DFT results

[r2SCAN] In5IrNa (P4/mmm): E_hull = 27 meV per atom, cohesive energy Ec = 3.12 eV atom⁻¹, Fermi-level density of states = 0.35 per eV per atom, unrenormalised electronic heat capacity coefficient = 5.81 mJ/(mol K²), density = 8.14 g/cm^3, DFT+SOC formation energy = -0.236 eV atom⁻¹
[PBEsol+DMFT] LaRhGa (P4/nmm), (100) surface, 4.3 Å film: γel = 8.403 mJ/(mol K²)
[PBEsol] Mg4LaGe3 (P4/mmm): lowest optical-branch frequency at the BZ center (negative for an imaginary mode) = 68.00 1/cm, linear CTE α_avg (300 K) = 15.61 ppm/K, overall Grueneisen parameter (T = 300 K) = 1.548, heat capacity at constant pressure (300 K) = 192.48 J/(mol K), entropy at 298.15 K = 265.84 J/(mol K)
[r2SCAN] ZrTi2Rh4As4 (Pm): E_hull = 108 meV per atom, cohesive energy Ec = 5.25 eV atom⁻¹, Fermi-level density of states = 0.70 per eV per atom, unrenormalised electronic heat capacity coefficient = 18.3 mJ/(mol K²), density = 8.20 g/cm^3
[r2SCAN] Tc2N (P6_3/mmc): E_hull = 0.0 meV per atom, cohesive energy Ec = 5.98 eV atom⁻¹, Fermi-level density of states = 0.46 per eV per atom, unrenormalised electronic heat capacity coefficient = 3.27 mJ/(mol K²), density = 10.44 g/cm^3
[r2SCAN, harmonic] Be8Ni4Co (C2/m): r²SCAN-calculated S_vib at 298 K = 203 J/(mol K), max. phonon frequency at q = 0 (r2SCAN, without NAC) = 630 1/cm, r²SCAN minimum phonon frequency (negative if imaginary, otherwise set to 0) = 0 1/cm, min ω_opt(Γ) (r2SCAN, < 0 if imaginary) = 162 1/cm, mean phonon wavenumber at the r²SCAN level = 389 1/cm, r2SCAN zero-point vibrational energy = 72.4 meV per atom
[r2SCAN] Y4AuO7 (C2/m): E_hull = 174 meV per atom, cohesive energy Ec = 6.42 eV atom⁻¹, Fermi-level density of states = 0.04 per eV per atom, unrenormalised electronic heat capacity coefficient = 1.2 mJ/(mol K²), density = 6.70 g/cm^3, DFT+SOC formation energy = -3.110 eV atom⁻¹
[r2SCAN] RhMgLaGe2 (I-4m2): E_hull = 28 meV per atom, cohesive energy Ec = 4.55 eV atom⁻¹, Fermi-level density of states = 0.35 per eV per atom, unrenormalised electronic heat capacity coefficient = 4.15 mJ/(mol K²), density = 6.90 g/cm^3
[PBEsol+DMFT] V2MgS4 (C2/m): γel = 25.228 mJ/(mol K²)
[PBEsol+DMFT] bcc V: γel = 5.552 mJ/(mol K²) [observed: Sommerfeld coefficient 9.26 mJ/(mol K²) (low-temperature calorimetry)]
[r2SCAN+rVV10] Bi2Sc2La2P (I4/mmm): E_hull = 98 meV per atom, cohesive energy Ec = 4.81 eV atom⁻¹, Fermi-level density of states = 0.79 per eV per atom, unrenormalised electronic heat capacity coefficient = 13.09 mJ/(mol K²), density = 6.81 g/cm^3, DFT+SOC formation energy = -1.145 eV atom⁻¹
[PBEsol+DMFT] NiPt5(010) (Cmmm), 17.4 Å thick film: γel = 32.982 mJ/(mol K²)
[r2SCAN] Cu2BaAs2 (I4/mmm): E_hull = 8 meV per atom, cohesive energy Ec = 3.73 eV atom⁻¹, Fermi-level density of states = 0.48 per eV per atom, unrenormalised electronic heat capacity coefficient = 5.65 mJ/(mol K²), density = 6.61 g/cm^3
[r2SCAN+rVV10] Ba3Ca2Sb4 (C2/m): E_hull = 69 meV per atom, cohesive energy Ec = 3.69 eV atom⁻¹, Fermi-level density of states = 0.06 per eV per atom, unrenormalised electronic heat capacity coefficient = 1.26 mJ/(mol K²), density = 4.72 g/cm^3, DFT+SOC formation energy = -1.217 eV atom⁻¹
[r2SCAN] Ir5CoV2 (Pbam): E_hull = 34 meV per atom, cohesive energy Ec = 6.67 eV atom⁻¹, Fermi-level density of states = 0.41 per eV per atom, unrenormalised electronic heat capacity coefficient = 7.68 mJ/(mol K²), density = 17.39 g/cm^3, DFT+SOC formation energy = -0.458 eV atom⁻¹
[r2SCAN] Mn4CrNb (F-43m): E_hull = 145 meV per atom, cohesive energy Ec = 3.68 eV atom⁻¹, Fermi-level density of states = 0.59 per eV per atom, unrenormalised electronic heat capacity coefficient = 8.34 mJ/(mol K²), density = 7.17 g/cm^3
[r2SCAN] B2 CdCa (Pm-3m): E_hull = 0.0 meV per atom, cohesive energy Ec = 1.95 eV atom⁻¹, Fermi-level density of states = 0.59 per eV per atom, unrenormalised electronic heat capacity coefficient = 2.78 mJ/(mol K²), density = 4.55 g/cm^3
[first-order quasi-harmonic phonons in HSE06 (with r2SCAN's k-mesh correction)] CaB2C14 (Fmm2): average linear thermal expansion coefficient at 300 K (HSE06) = 3.6 ppm/K, linear expansion coefficient α averaged over 300–1000 K with the HSE06 hybrid functional = 5.1 ppm/K, mode-averaged Gruneisen parameter ⟨γ⟩ from HSE06 at T = 300 K = 0.28, rate of pressure rise with temperature at constant volume (HSE06, 300 K) = 0.38 MPa/K, HSE06-calculated bulk modulus in the Reuss approximation at T = 300 K = 36.0 GPa, heat capacity at constant pressure at 300 K by HSE06 = 165 J/(mol K)
[r2SCAN, harmonic, at constant volume] AlTiHf (P6_3/mmc): Cv (r2SCAN, harmonic, T = 298 K) = 68.4 J/(mol K)
[r2SCAN+U+rVV10] MnRbBr3 (P6_3cm): lattice vibrational entropy at 50 K = 53.0 J/(mol K), lattice vibrational entropy at 100 K = 115.0 J/(mol K), lattice vibrational entropy at 200 K = 193.0 J/(mol K), lattice vibrational entropy at 298 K = 241.0 J/(mol K), lattice vibrational entropy at 600 K = 327.0 J/(mol K), lattice vibrational entropy at 1000 K = 390.5 J/(mol K)
[r2SCAN] NbSr3NaO6 (R-3c): lattice vibrational entropy at 50 K = 16 J/(mol K), lattice vibrational entropy at 100 K = 68 J/(mol K), lattice vibrational entropy at 200 K = 175 J/(mol K), lattice vibrational entropy at 298 K = 260 J/(mol K), lattice vibrational entropy at 600 K = 432 J/(mol K), lattice vibrational entropy at 1000 K = 569 J/(mol K)
[PBEsol+DMFT] Ti2Zr2CN3 (R3m), uniaxial strain ε = -1.2% along [0001]: γel = 7.360 mJ/(mol K²)
[r2SCAN+U] VAlSbO6 (P4_2nm): lattice vibrational entropy at 50 K = 2.7 J/(mol K), lattice vibrational entropy at 100 K = 18.0 J/(mol K), lattice vibrational entropy at 200 K = 69.3 J/(mol K), lattice vibrational entropy at 298 K = 122.4 J/(mol K), lattice vibrational entropy at 600 K = 249.3 J/(mol K), lattice vibrational entropy at 1000 K = 356.4 J/(mol K)
[r2SCAN] Pt3Er (Pm-3m): CV at 50 K = 44.0 J/(mol K), CV at 100 K = 78.8 J/(mol K), CV at 200 K = 94.0 J/(mol K), CV at 298 K = 97.2 J/(mol K), CV at 600 K = 99.2 J/(mol K), CV at 1000 K = 99.6 J/(mol K)